Simulation summary

## La₂RuAgIn in #11
DFT (r2SCAN) results
EFG V_zz (In): -17.5 ×10²¹ V/m²
EFG asymmetry parameter η at the In site: 0.08
magnitude of the In quadrupole coupling constant: 328 MHz
highest ν_NQR(In): 54.6 MHz

## LaTb₃Cr₄O₁₂ in #6
r2SCAN+U results
EFG V_zz (La): -11.2 ×10²¹ V/m²
EFG asymmetry parameter η at the La site: 0.44
magnitude of the La quadrupole coupling constant: 55.9 MHz
highest ν_NQR(La): 11.7 MHz

## K₃AmSi₂O₇ in #63
DFT (r2SCAN) results
EFG V_zz (Si): 2.41 ×10²¹ V/m²
EFG asymmetry parameter η at the Si site: 0.04

## Sr2MnGaO5 in Ima2
r2SCAN+U results
EFG V_zz (Sr): -4.08 ×10²¹ V/m²
EFG asymmetry parameter η at the Sr site: 0.71
magnitude of the Sr quadrupole coupling constant: 30.1 MHz
highest ν_NQR(Sr): 4.80 MHz
EFG V_zz (Mn): -0.73 ×10²¹ V/m²
EFG asymmetry parameter η at the Mn site: 0.07

## BaPdZnIn2 in P4/nmm
DFT (r2SCAN) results
EFG V_zz (Ba): 4.90 ×10²¹ V/m²
EFG asymmetry parameter η at the Ba site: 0.00
magnitude of the Ba quadrupole coupling constant: 28.0 MHz
highest ν_NQR(Ba): 14.0 MHz
EFG V_zz (Pd): -3.22 ×10²¹ V/m²
EFG asymmetry parameter η at the Pd site: 0.00

## AgCo₂F₁₂ in #2
r2SCAN+U+rVV10 results
EFG V_zz (Ag): -13.8 ×10²¹ V/m²
EFG asymmetry parameter η at the Ag site: 0.11
EFG V_zz (Co): 5.59 ×10²¹ V/m²
EFG asymmetry parameter η at the Co site: 0.47
magnitude of the Co quadrupole coupling constant: 56.7 MHz
highest ν_NQR(Co): 11.9 MHz

## LaPdAgSn₂ in #129
DFT (r2SCAN) results
EFG V_zz (La): 5.90 ×10²¹ V/m²
EFG asymmetry parameter η at the La site: 0.00
magnitude of the La quadrupole coupling constant: 29.4 MHz
highest ν_NQR(La): 6.29 MHz
EFG V_zz (Pd): -1.17 ×10²¹ V/m²
EFG asymmetry parameter η at the Pd site: 0.00

## V₂WFe in #123
DFT (r2SCAN) results
EFG V_zz (Fe): -2.76 ×10²¹ V/m²
EFG asymmetry parameter η at the Fe site: 0.00

## spodiosite-type Ca₂CrO₄Cl
r2SCAN+U results
EFG V_zz (Cr): -4.65 ×10²¹ V/m²
EFG asymmetry parameter η at the Cr site: 0.54
magnitude of the Cr quadrupole coupling constant: 16.9 MHz
highest ν_NQR(Cr): 8.84 MHz
EFG V_zz (Cl): -4.02 ×10²¹ V/m²
EFG asymmetry parameter η at the Cl site: 0.39

## CsBeCrS₃ in #63
DFT (r2SCAN) results
EFG V_zz (Cs): -10.4 ×10²¹ V/m²
EFG asymmetry parameter η at the Cs site: 0.94
magnitude of the Cs quadrupole coupling constant: 0.861 MHz
highest ν_NQR(Cs): 0.167 MHz
EFG V_zz (Be): -0.26 ×10²¹ V/m²
EFG asymmetry parameter η at the Be site: 0.45

## Fe₃ZnB₂ in #12
DFT (r2SCAN) results
EFG V_zz (Zn): -3.70 ×10²¹ V/m²
EFG asymmetry parameter η at the Zn site: 0.14
magnitude of the Zn quadrupole coupling constant: 10.9 MHz
highest ν_NQR(Zn): 3.26 MHz

## NbCrMn in #74
DFT (r2SCAN) results
EFG V_zz (Nb): -1.64 ×10²¹ V/m²
EFG asymmetry parameter η at the Nb site: 0.16
magnitude of the Nb quadrupole coupling constant: 12.7 MHz
highest ν_NQR(Nb): 2.11 MHz
EFG V_zz (Cr): -1.44 ×10²¹ V/m²
EFG asymmetry parameter η at the Cr site: 0.55